Calculated properties

| Formula | Space group | Case | Method | Remark | Result |
|---|---|---|---|---|---|
| Mn2SnNi9 | P-3m1 | - | r²SCAN | - | total magnetic moment per atom 0.99 μB per atom |
| Al4AuPd2 | Cmmm | - | optB88-vdW | - | N(E) within ~0.2 eV of E_F 0.293 states/eV per atom |
| Ca2PtO4 | Cmmm | electrons | r2SCAN + SOC | - | max. power factor/τ (T = 300 K) 18 ×10¹⁰ W/(m K² s); max. power factor/τ (T = 600 K) 33 ×10¹⁰ W/(m K² s); max. power factor/τ (T = 900 K) 40 ×10¹⁰ W/(m K² s) |
| Ca2ClN2 | C2/c | - | PET-MAD-S 1.6 (machine-learned potential) | without LO-TO splitting | ω_max(Γ) 1288 cm^-1 |
| NbV2Mo | P4/mmm | - | r²SCAN | - | V NQCC (absolute value) 0.615 MHz; highest NQR transition frequency for V 0.132 MHz; V_zz at the Mo nucleus 0.20 ×10²¹ V/m²; EFG asymmetry parameter η at the Mo site 0.00; Mo NQCC (absolute value) 0.104 MHz; highest NQR transition frequency for Mo 0.031 MHz |
| PtSi2Y2 | P4/mbm | - | r²SCAN | - | density of states at the Fermi energy including spin-orbit interaction 0.32 per eV per atom; cohesion energy calculated with SO coupling 5.59 eV atom⁻¹ |
| CdAs2 | P41212 | neutral As vacancy (site 1 of 2), 24-atom cell, As-rich | BEEF-vdW | - | E_f 1.22 eV |
| Hf2Pt2TlSb | I-42d | - | PET-OMAD-S (machine-learned potential) | - | min. optical phonon freq. at Γ (imag. as negative) 77.70 cm^-1; mean phonon thermal conductivity κ_ph at a temperature of 300 K 7.417 W/m-K; lattice thermal conductivity κ_⊥ (normal to c) at room temperature 7.711 W/m-K; lattice thermal conductivity parallel to c (300 K) 6.827 W/m-K; lattice thermal conductivity (κ_xx + κ_yy + κ_zz)/3 at room temperature with one isotope per element 7.446 W/m-K |
| BiIn3Sn4 | Pmn21 | - | r²SCAN | - | mean Bader charge on indium atoms 0.15 e; mean Bader charge on tin atoms -0.05 e; mean Bader charge on bismuth atoms -0.27 e |
| Li3Sb(111) with an Au(111) overlayer, fit 2 | - | - | r2SCAN+rVV10 | this method failed a lab check: work of separation | work of separation W_sep 1.48 J/m2 |
| BaC4O12Zn3 | R32 | - | r²SCAN | - | electron occupation of the 5p subshell per barium atom 5.9; barium 5p band centre (filled states only, valence band top at zero) -10.61 eV; electron occupation of the 3d subshell per zinc atom 10; zinc 3d band centre (filled states only, valence band top at zero) -4.51 eV; electron occupation of the 2p subshell per carbon atom 1.4; carbon 2p band centre (filled states only, valence band top at zero) -6.52 eV |
| Ge (germanium) | - | pair made of a silicon substitutional and the hydrogen interstitial | HSE | - | pairing energy (E_F at the VBM, positive = bound) 0.03 eV; pairing energy (E_F at midgap, positive = bound) 0.21 eV; pairing energy (E_F at the CBM, positive = bound) 0.35 eV; pairing energy (neutral defects, positive = bound) 0.12 eV |
| Fe3Pt2 | I4/mmm | - | r²SCAN | - | average Bader volume per Fe atom 10.9 Å^3; average Bader volume per Pt atom 17.8 Å^3 |
| trigonal GST124 | - | electrons as charge carriers | r2SCAN + SOC | The undoped crystal's own electrons and holes change the coefficient by 10 μV/K or more up to 10¹⁸ per cm³ at 300 K, up to 10¹⁹ at 600 K and up to 10²⁰ at 900 K, and the second set's often at heavier doping and lower temperature too. Those values, of which some even have their sign reversed, hang on the gap, and on giving electrons and holes the same relaxation time. r2SCAN usually makes a gap too narrow. HSE06 gives these bands a gap of 0.21 eV | max. power factor/τ (T = 300 K) 29 ×10¹⁰ W/(m K² s); max. power factor/τ (T = 600 K) 75 ×10¹⁰ W/(m K² s); max. power factor/τ (T = 900 K) 110 ×10¹⁰ W/(m K² s) |
| Cd2SeTe2Zn | Cmc21 | - | HSE | - | calculated energy gap 1.75 eV |
| Ge2MgSrZn2 | P-3m1 | - | HSE | - | calculated energy gap 0.00 eV |
| SiO2(001) [P41212] with a Ca2Ta2O7(100) overlayer | - | - | r2SCAN+rVV10 | - | shortest distance across the interface 1.60 Å; interfacial dipole shift -2.55 eV |
| BiInSe2 | R-3m | - | N12 | - | volume per atom 28.4 Å³/atom |
| AuMgPdZr | F-43m | - | HSE | - | min. optical phonon freq. at Γ (imag. as negative) 57.76 cm^-1 |
| CoP4Si2 | C2 | - | r²SCAN | - | bulk elastic modulus 110 GPa |
| Ni4O15Sr8(1 0 0) slab | C2/m | - | r²SCAN | - | electron work function 3.44 eV |
| BCsNaP2Rb | C2/m | - | r2SCAN+rVV10 | - | distance to the convex hull 6 meV per atom; E_coh per atom 3.23 eV atom⁻¹; ρ_calc 2.89 g/cm^3 |
| ordered Ga0.5Al0.5P | P-4m2 | interstitial phosphorus, in the growth that favours it most | r2SCAN with HSE06 band edges | further charges may be stable | E_f(q = +3, E_F = E_VBM) 2.38 eV; E_f(q = +2, E_F = E_VBM) 2.62 eV; E_f(q = +1, E_F = E_VBM) 2.41 eV; E_f(q = 0, E_F = E_VBM) 3.73 eV; E_f(q = -1, E_F = E_VBM) 5.05 eV |
| BiNdPd | F-43m | - | r2SCAN+rVV10 | - | √⟨u²⟩ per Cartesian component for Nd at 298 K 0.079 Å; √⟨u²⟩ per Cartesian component for Pd at 298 K 0.093 Å; √⟨u²⟩ per Cartesian component for Bi at 298 K 0.079 Å |
| Bi2In2S5O | P1 | -2.25% biaxial strain in the (010) plane, other dimensions held | r²SCAN | - | min. optical phonon freq. at Γ (imag. as negative) 43.26 cm^-1; average high-frequency dielectric constant 9.065; polarization-averaged long-wavelength refractive index 3.011 |
| IrNiRuTa | Pmmm | - | r²SCAN | - | reflectance (λ = 450 nm) 65 %; reflectance (λ = 550 nm) 60 %; reflectance (λ = 633 nm) 59 %; reflectance (λ = 650 nm) 59 % |
| Na2MgB4N4H20 | I41/a | - | r²SCAN | - | Mg NQCC (absolute value) 2.01 MHz; highest NQR transition frequency for Mg 0.604 MHz; V_zz at the B nucleus 0.70 ×10²¹ V/m²; EFG asymmetry parameter η at the B site 0.24; B NQCC (absolute value) 0.683 MHz; highest NQR transition frequency for B 0.345 MHz |
| MnS5Zn4 | Cm | - | r²SCAN | - | bulk elastic modulus 75 GPa |
| HfZr3Sb2P2 | P3m1 | -1.5% biaxial strain in the (10-10) plane | r²SCAN | - | c-axis length 13.05 Å; ρ_calc 7.572 g/cm^3; average nearest-neighbor distance 2.665 Å; shortest P–neighbor distance in the first coordination shell 2.563 Å; longest P–X distance (X = first-shell neighbor) 2.617 Å; lattice strain perpendicular to the (10-10) planes 1.379 % |
| RbS2Y | R-3m | +1.2% shear strain between [11-20] and [0001] | GGA-PBEsol | without LO-TO splitting | ω_max(Γ) 269 cm^-1 |
| Zn2GeSiP4 | I-4 | - | r²SCAN | - | rms deviation of silicon atoms from their equilibrium positions along one axis at 0 K 4.7 pm; rms deviation of silicon atoms from their equilibrium positions along one axis at room temperature 7.5 pm; rms deviation of phosphorus atoms from their equilibrium positions along one axis at 0 K 4.7 pm; rms deviation of phosphorus atoms from their equilibrium positions along one axis at room temperature 7.7 pm; rms deviation of zinc atoms from their equilibrium positions along one axis at 0 K 4.5 pm; rms deviation of zinc atoms from their equilibrium positions along one axis at room temperature 9.1 pm |
| Al2Ru | I4/mmm | electrons as charge carriers | r2SCAN + SOC | The undoped crystal's own electrons and holes change the coefficient by 10 μV/K or more up to 10²⁰ per cm³ at 300 K, up to 10²¹ at 600 K and up to 10²¹ at 900 K, and the second set's often at heavier doping and lower temperature too. Those values, of which some even have their sign reversed, hang on the overlap, and on giving electrons and holes the same relaxation time. HSE06 gives these bands a gap of 0.45 eV | S (900 K, doping 1e+18 cm⁻³) 63 μV K⁻¹; S (900 K, doping 1e+19 cm⁻³) 60 μV K⁻¹; S (900 K, doping 1e+20 cm⁻³) 33 μV K⁻¹; S (900 K, doping 1e+21 cm⁻³) -139 μV K⁻¹ |